Simulation summary

infinite-layer CaFeO₂ (P4/mmm, no. 123); OFR2; unit-cell volume 45.76 Å³; number of formula units Z 1; volume per atom 11.44 Å³
TlGaTe2 (I4/mcm); PET-MAD-S 1.6 (machine-learned potential); unit cell volume (16 atoms) 507.0 Å³
AlAuTi (P6₃/mmc, no. 194); DFT-r2SCAN; volume of the conventional unit cell 98.22 Å³; number of formula units Z 2
Ga₂InNi₃ (P3̄m1, no. 164); DFT-r2SCAN; unit cell volume 79.14 Å³; number of atoms in the cell 6; volume per atom 13.19 Å³